We ran DFT (r2SCAN) on Ca3 Na1 O6 Rh1 (space group R-3c, no. 167) and found that its O quadrupolar coupling magnitude is 5.53 MHz and its highest nuclear quadrupole resonance frequency of oxygen is 1.62 MHz. We ran DFT (r2SCAN) on Ni2AsTe (space group P-6m2) and found that its As quadrupolar coupling magnitude is 52.6 MHz, its highest nuclear quadrupole resonance frequency of arsenic is 26.3 MHz, its Vzz(Te) is 3.14 ×10²¹ V/m² and its EFG asymmetry (Te) is 0.00. We ran DFT (r2SCAN) on Al2 Mg1 Pd2 (space group P-3m1, no. 164) and found that its Pd quadrupolar coupling magnitude is 57.8 MHz, its highest nuclear quadrupole resonance frequency of palladium is 17.4 MHz, its Vzz(Al) is -3.03 ×10²¹ V/m², its EFG asymmetry (Al) is 0.00, its Al quadrupolar coupling magnitude is 10.7 MHz and its highest nuclear quadrupole resonance frequency of aluminum is 3.22 MHz. We ran DFT (r2SCAN) on Fe1 I1 O6 Ra1 (space group P312, no. 149) and found that its I quadrupolar coupling magnitude is 4.28 MHz, its highest nuclear quadrupole resonance frequency of iodine is 1.28 MHz, its Vzz(O) is 13.2 ×10²¹ V/m², its EFG asymmetry (O) is 0.20, its O quadrupolar coupling magnitude is 8.16 MHz and its highest nuclear quadrupole resonance frequency of oxygen is 2.43 MHz.